Computed values

| Crystal | Symmetry | Functional | Result |
|---|---|---|---|
| orthorhombic CoPTe | #29 | HSE06 | calculated direct band gap 1.30 eV; calculated fundamental gap including spin–orbit effects 1.01 eV; calculated Eg^dir (with SOC) 1.18 eV |
| P-3m1 ZrS2(0001) on P21/m HfSe3(001) | - | r²SCAN+rVV10 with HSE06 band edges | band offset VBM(ZrS2) − VBM(HfSe3) -1.12 eV; band offset CBM(ZrS2) − CBM(HfSe3) -0.28 eV |